r²SCAN+SOC predicts that orthorhombic PtBaS2 (Cmcm) (remark: The undoped crystal's own electrons and holes change the coefficient by 10 μV/K or more up to 10¹⁹ per cm³ at 300 K, up to 10²⁰ at 600 K and up to 10²⁰ at 900 K, and the second set's often at heavier doping and lower temperature too. Those values, of which some even have their sign reversed, hang on the gap, and on giving electrons and holes the same relaxation time. r2SCAN usually makes a gap too narrow. HSE06 gives these bands a gap of 0.92 eV) has a Seebeck coefficient at zero doping and T = 300 K of 32 uV/K, a Seebeck coefficient at zero doping and T = 600 K of -22 uV/K and a Seebeck coefficient at zero doping and T = 900 K of -33 uV/K.

r²SCAN predicts that trigonal Mg5BaAs4 (P-3m1) has a barium electric field gradient (Vzz) of -6.42 ×10²¹ V/m², an asymmetry parameter of the electric field gradient at Ba of 0.00, a Ba quadrupolar coupling constant CQ (absolute value) of 36.6 MHz and a frequency of the uppermost Ba NQR line of 18.3 MHz.

r²SCAN+rVV10 gives orthorhombic Ta4BTe4 (Pbam) a mean atomic volume of 24.8 Å³/atom.

r²SCAN+U predicts that rhombohedral Pu2NaF7 (R-3m) has a Pu 6d orbital occupancy per atom of 0.9, an occupied Pu 6d band centre relative to the VBM of -6.15 eV, a Pu 5f orbital occupancy per atom of 5.2, an occupied Pu 5f band centre relative to the VBM of -0.48 eV, a F 2p orbital occupancy per atom of 5.5 and an occupied F 2p band centre relative to the VBM of -5.31 eV.

r²SCAN-L gives triclinic AlPSSe3 (P1) a mean atomic volume of 25.5 Å³/atom.

r²SCAN+rVV10 gives a-Si-C-H (41 at.% C and 17 at.% H, balance Si, 1.916 g/cm3) (remark: a learned potential made the glass) a harmonic lattice specific heat CV at 500 K of 1.11 J/(g K) and a harmonic lattice specific heat CV at 600 K of 1.19 J/(g K).

r²SCAN gives tetragonal Cu6Mg2As5 (I4/mmm) a mean Mg Bader volume of 7.1 Å3, a mean Cu Bader volume of 13.1 Å3 and a mean As Bader volume of 24.2 Å3.

HISS gives monoclinic Ge5S2SeTe2(010) surface (Cm) (4.0-Å-thick slab) a surface electron affinity of 3.97 eV.

r²SCAN+rVV10 gives C6H4CuN2O10 (C2/c) an E_f of -0.56 eV per atom.

r²SCAN predicts that tetragonal Ga5ScCa4 (P4/mmm) has a Drude plasma frequency of 5.06 eV, a r.m.s. Fermi speed of 7.32 ×10⁵ m/s, a ρ0 × λ of 14.9 ×10⁻¹⁶ Ω m², a minimum unscreened plasma frequency of 3.95 eV, an ωp,max of 5.53 eV and a ρ0λ along the best axis of 13.0 ×10⁻¹⁶ Ω m².

GGA-PBEsol gives Ba2ReH7 (Cm) (+1.6% biaxial strain in the (001) plane, other dimensions held) a lowest optical phonon frequency at Γ (imaginary shown as negative) of -35.53 cm^-1, an average ε∞ of 4.657 and a mean long-wavelength refractive index of 2.158.

BEEF-vdW, on RPBE's structures predicts that trigonal Pt8Te(0001) surface (P-3m1) (slab: large) has a BEEF-vdW hydrogen adsorption energy E_ads of -0.15 eV, a BEEF-vdW adsorption energy of OOH of 3.85 eV and a BEEF-vdW adsorption energy difference E_ads(H) − E_ads(OOH) of -4.00 eV.

r²SCAN+U predicts that trigonal PuCs2Cl6 (P-3m1) has an average QTAIM charge of Cs of 0.89 e, an average QTAIM charge of Pu of 2.29 e and an average QTAIM charge of Cl of -0.68 e.

r²SCAN predicts that orthorhombic ZnMg3S4 (Pmn21) has a magnetic moment of 0.00 μB/atom.

HSE06 gives tetragonal MnKBr2Cl (P4/mmm) a magnitude of the largest Mn magnetic moment within atomic spheres of 4.42 μB.

r²SCAN predicts that tetragonal Zn2AuTi3 (P4/mmm) has a mean Ti Bader volume of 11.9 Å3, a mean Au Bader volume of 22.1 Å3 and a mean Zn Bader volume of 18.8 Å3.

r²SCAN+SOC predicts that VPd2 (Immm) has a magnetocrystalline anisotropy constant of 0.31 MJ/m³ and a MAE of 0.083 meV per magnetic atom.

r²SCAN predicts that hexagonal IrTi3Hf2 (P63/mmc) has a Curie point temperature of 32 K, a T_ord (mean field) of 41 K, a Curie-Weiss temperature θCW of 41 K and a width of the magnon spectrum of 99 meV.

r²SCAN+rVV10 predicts that monoclinic YNa3Sb2Te6 (C2/m) has a first-neighbor distance r(Sb–Te) of 3.07 Å, a first-neighbor distance r(Y–Te) of 3.09 Å and a first-neighbor distance r(Na–Te) of 3.19 Å.

As measured, Ta2O5 (phase not stated) at ambient pressure has a density of 8.2 g/cm³ (given as specific gravity). HSE06 predicts that Ta2O5 (Pmmn) (at 5 GPa) has an a of 3.808 Å, a cell length b of 12.93 Å, a c of 3.831 Å, a crystallographic density Dx of 7.778 g/cm3, an average nearest-neighbor distance of 1.916 Å and a distance from tantalum to the closest atom in its first coordination shell of 1.886 Å.

r²SCAN gives orthorhombic AuNa2RbO2 (Pnnm) an energy above the ground-state hull of 0.0 meV atom⁻¹, a cohesive energy (E_coh) of 3.19 eV per atom, a crystallographic density Dx of 5.31 g/cm3 and a formation energy E_f calculated with spin–orbit coupling (SOC) of -1.190 eV per atom.

r²SCAN predicts that tetragonal Ga2AuLa5 (I4/mcm) has a magnetic moment of 0.10 μB/atom.

r²SCAN+rVV10 gives tetragonal SnPbCa2Te4 (P4/mmm) a Te 5s orbital occupancy per atom of 1.8, an occupied Te 5s band centre relative to the VBM of -11.25 eV, a Te 5p orbital occupancy per atom of 4.9 and an occupied Te 5p band centre relative to the VBM of -2.62 eV.

r²SCAN predicts that rhombohedral IrSrBa3O6 (R-3c) has an average QTAIM charge of Ba of 1.53 e, an average QTAIM charge of Sr of 1.52 e, an average QTAIM charge of Ir of 1.58 e and an average QTAIM charge of O of -1.28 e.

r²SCAN gives hexagonal Cd2Au3Ca(10-13) surface (P63/mmc) a surface energy γ of 0.79 J/m2.

r²SCAN+rVV10 predicts that hexagonal GaN(10-10)/Sb2TeSe2(0001) has a work of interfacial separation of 0.45 J/m2 and a minimum distance across the interface d_min of 2.94 Å.

r²SCAN+rVV10 predicts that triclinic C30H28N2NiS4 (P-1) has an energy above the ground-state hull of 166 meV atom⁻¹, a cohesive energy (E_coh) of 5.00 eV per atom and a crystallographic density Dx of 1.53 g/cm3.

r²SCAN+SOC predicts that triclinic FeCuF5 (P-1) has a mL(Cu) with the spin axis along [−0.32 0.28 1] of 0.030 μB, a mL(Fe) with the spin axis along [−0.32 0.28 1] of 0.009 μB, a mL(Cu) with the spin axis along [−0.72 1 −0.55] of 0.029 μB and a mL(Fe) with the spin axis along [−0.72 1 −0.55] of 0.008 μB.

r²SCAN predicts that tetragonal Rh4MgGe6 (I-42m) has an E_f of -0.46 eV per atom.

PBEsol+SOC gives tetragonal Sn2GaFe5 (I4/mmm) a magnetic moment of 0.94 μB/atom.

r²SCAN gives AgCoCr4Se8 (F-43m) an average QTAIM charge of Ag of 0.35 e, an average QTAIM charge of Co of 0.83 e, an average QTAIM charge of Cr of 1.25 e and an average QTAIM charge of Se of -0.77 e.

optB88-vdW predicts that monoclinic ZnCdMgSeS2 (C2) has an effective mass of electrons of 0.16 m_e.